Formula  Space group  Theory  Remark  Magnetic moment [μB/formula unit]
NiCoMn₂  Pmmm, No. 47  DFT (PBE)  -  0.03
RhZnF₆  P-3, No. 147  DFT-LDA  another spin order may be lower  1.00
Zn₇Mo  Fm-3m, No. 225  DFT (r2SCAN)  -  0.00
Al₃IrMo  R-3m, No. 166  DFT (r2SCAN)  -  0.00
Al₃CoMn₂  P4/mmm, No. 123  DFT (PBEsol)  other calculations of this phase find no net moment  4.51
Al₅O₁₀As  P1, No. 1  DFT (r2SCAN)  -  0.00
Sn₂CuMnS₆  Pm, No. 6  rev-vdW-DF2  another spin order may be lower  4.34
CsCl-type PdMg  Pm-3m, No. 221  DFT (PBE)  -  0.00
Ba2BiFeS5  Pnma  DFT (r2SCAN)  in its own antiferromagnetic order  0.00
FeCsS₂  Immm, No. 71  PBE0  -  0.00
Sn₂Al₂O₅  P2/c, No. 13  r²SCAN+rVV10  -  0.00
AlRbH₂  Cmcm, No. 63  DFT (r2SCAN)  -  0.00
Cd₃(OH)₆·2H₂O  C2/m, No. 12  r²SCAN+D4  -  0.00
VCr2Cu  P21/m  DFT (r2SCAN)  -  0.00
cubic boron arsenide  F-43m, No. 216  HSEsol  -  0.00
Rb5ThO5  C2/m  DFT (r2SCAN)  -  1.00